Computed values

compound  symmetry  method  result
trigonal Li$_6$UTi$_2$N$_6$  No. 162  r²SCAN  average Bader volume of Li 2.9 Å^3; average Bader volume of U 15.2 Å^3; average Bader volume of Ti 8.3 Å^3; average Bader volume of N 16.0 Å^3
monoclinic KCuUSe$_4$  No. 11  r2SCAN+rVV10  average Bader volume of K 20.8 Å^3; average Bader volume of Cu 13.6 Å^3; average Bader volume of U 19.7 Å^3; average Bader volume of Se 30.0 Å^3
tetragonal ScNiPdAu  No. 119  r²SCAN  average Bader volume of Sc 9.9 Å^3; average Bader volume of Ni 13.8 Å^3; average Bader volume of Pd 17.8 Å^3; average Bader volume of Au 20.1 Å^3
Ba2SrWO6  R-3  r²SCAN  average Bader volume of Ba 23.8 Å^3; average Bader volume of Sr 15.5 Å^3; average Bader volume of W 8.5 Å^3; average Bader volume of O 14.5 Å^3
Ca3Ir  Cmcm  r2SCAN+rVV10  average Bader volume of Ca 19.8 Å^3; average Bader volume of Ir 55.7 Å^3
tetragonal CoNiAl$_2$  No. 123  r²SCAN  average Bader volume of Co 18.2 Å^3; average Bader volume of Ni 17.4 Å^3; average Bader volume of Al 5.4 Å^3
cubic La$_4$IrGa$_{12}$  No. 229  r²SCAN  average Bader volume of La 21.5 Å^3; average Bader volume of Ir 25.0 Å^3; average Bader volume of Ga 19.8 Å^3
cubic YNi$_4$Sn$_{12}$  No. 204  r²SCAN  average Bader volume of Y 18.6 Å^3; average Bader volume of Ni 15.4 Å^3; average Bader volume of Sn 25.2 Å^3